Calculated properties

crystal & space group & case & theory & remark & result \\
\hline
Cu$_2$Te$_4$W & I-42m, No. 121 & conduction-band electrons & r²SCAN + spin-orbit coupling & The undoped crystal's own electrons and holes change the coefficient by 10 μV/K or more up to 10¹⁸ per cm³ at 600 K and up to 10¹⁹ at 900 K, and the second set's often at heavier doping and lower temperature too. Those values, of which some even have their sign reversed, hang on the gap, and on giving electrons and holes the same relaxation time. r2SCAN usually makes a gap too narrow. HSE06 gives these bands a gap of 0.95 eV & highest power factor over relaxation time (300 K) 13 ×10¹⁰ W/(m K² s); highest power factor over relaxation time (600 K) 32 ×10¹⁰ W/(m K² s); highest power factor over relaxation time (900 K) 41 ×10¹⁰ W/(m K² s) \\
Li3BN2 & P21/c & holes & r²SCAN + spin-orbit coupling & - & highest power factor over relaxation time (300 K) 9.7 ×10¹⁰ W/(m K² s); highest power factor over relaxation time (600 K) 23 ×10¹⁰ W/(m K² s); highest power factor over relaxation time (900 K) 37 ×10¹⁰ W/(m K² s) \\
cesium hexafluoroplatinate(IV) & P-3m1, No. 164 & conduction-band electrons & r²SCAN + spin-orbit coupling & The electrons are so heavy that they may hop rather than move in bands, which the calculation assumes & highest power factor over relaxation time (300 K) 8.8 ×10¹⁰ W/(m K² s); highest power factor over relaxation time (600 K) 8.0 ×10¹⁰ W/(m K² s); highest power factor over relaxation time (900 K) 6.3 ×10¹⁰ W/(m K² s) \\
LiScO2 & I41/amd & electrons & HSE06 + spin-orbit coupling & - & highest power factor over relaxation time (with a coefficient of at least 100 microvolt per K, 300 K) 4.4 ×10¹⁰ W/(m K² s); highest power factor over relaxation time (with a coefficient of at least 100 microvolt per K, 600 K) 24 ×10¹⁰ W/(m K² s) \\
promethium sesquioxide & P-3m1, No. 164 & conduction-band electrons & r²SCAN + spin-orbit coupling & - & highest power factor over relaxation time (300 K) 7.0 ×10¹⁰ W/(m K² s); highest power factor over relaxation time (600 K) 21 ×10¹⁰ W/(m K² s); highest power factor over relaxation time (900 K) 43 ×10¹⁰ W/(m K² s) \\
inverse spinel magnesium gallate & P4$_1$22, No. 91 & conduction-band electrons & HSE06 + spin-orbit coupling & - & highest power factor over relaxation time (300 K) 2.3 ×10¹⁰ W/(m K² s); highest power factor over relaxation time (600 K) 6.3 ×10¹⁰ W/(m K² s); highest power factor over relaxation time (900 K) 11 ×10¹⁰ W/(m K² s) \\
AsInTeZn & R3m, No. 160 & free holes & r²SCAN + spin-orbit coupling & The undoped crystal's own electrons and holes change the coefficient by 10 μV/K or more up to 10¹⁸ per cm³ at 600 K and up to 10¹⁹ at 900 K, and the second set's often at heavier doping and lower temperature too. Those values hang on the gap, and on giving electrons and holes the same relaxation time. r2SCAN usually makes a gap too narrow. HSE06 gives these bands a gap of 0.81 eV & highest power factor over relaxation time (300 K) 5.5 ×10¹⁰ W/(m K² s); highest power factor over relaxation time (600 K) 18 ×10¹⁰ W/(m K² s); highest power factor over relaxation time (900 K) 39 ×10¹⁰ W/(m K² s) \\
Ag$_2$GeSeTe$_2$ & Cmc2$_1$, No. 36 & conduction-band electrons & HSE06 + spin-orbit coupling & - & highest power factor over relaxation time (300 K) 6.3 ×10¹⁰ W/(m K² s); highest power factor over relaxation time (600 K) 14 ×10¹⁰ W/(m K² s); highest power factor over relaxation time (900 K) 18 ×10¹⁰ W/(m K² s) \\